Calculated properties

According to DFT (r2SCAN), the (118) surface of Pt2In [I41/amd] has an electron work function of 4.73 eV.
According to r2SCAN+U, Sr2CeUO6 [P21/c] has an E_f of -3.55 eV per atom.
According to DFT (r2SCAN), SnMnAgCuSe₄ [I-4] has an E_f of -0.47 eV per atom.
At the r2SCAN+rVV10 level, Bi₂Mg₅Te₂ [P-4m2] shows an E_f of -0.62 eV per atom.